MgZr3N [Pmmm], under 8 GPa; r2SCAN; longest distance from Zr to its first shell of neighbours: 2.224 Å; change in volume: -6.660 %
Cs2La2CeSe6 [C2/m]; r²SCAN+rVV10; volume: 37.7 Å³/atom
In–Ga–Zn–O glass (27.9 at.% In, 8.2 at.% Ga, 4.9 at.% Zn and 59 at.% O); r2SCAN (remark: a learned potential made the glass); static dielectric constant: 15.255
Ni2Pt [Cm]; r2SCAN; sizes of spin moments (with spin-orbit coupling, Ni): 0.90 μB; sizes of spin moments (with spin-orbit coupling, Pt): 0.31 μB; net spin moment (with spin-orbit coupling): 1.96 μB per formula unit
Ti2Pd3Sb [C2/m]; r2SCAN; net spin moment (with spin-orbit coupling): 1.36 μB per formula unit
CoPt3 [Cmmm]; HSE06; calculated band gap: 0.00 eV
Rb3Sc3TiSe8 [R-3m]; r²SCAN+rVV10; energy above hull: 11 meV/atom; cohesive energy: 4.52 eV/atom; density: 4.25 g/cm³
CoNiAl2 [P4/mmm]; r2SCAN; bulk modulus: 178 GPa
C14H12CoN8 [P-1]; r²SCAN+rVV10 shifted to the HSE06 gap; refractive index at 589 nm (at 43° from b): 1.64; refractive index at 589 nm (at 26° from a): 2.03; refractive index at 589 nm (at 46° from c): 2.23
Ti2TaMoC3 [P-1], ordered, space group P-1, 80% unlike pairs; BEEF-vdW; density of states within about 0.4 eV of the Fermi level: 0.444 states/eV per atom
V3(O2)F13 [P21/m], element: O, hole: half; r²SCAN, with half a hole; first inflection of the O K edge with half a hole: 531.2 eV; first peak of the O K edge with half a hole: 533.1 eV; cross-section at the first peak of the O K edge with half a hole: 2.303 Mb; tallest peak of the O K edge with half a hole: 535.3 eV
Fe3SnGe [R-3m]; r2SCAN; mean on site force constant (Fe): 131 N/m; mean on site force constant (Sn): 142 N/m; mean on site force constant (Ge): 129 N/m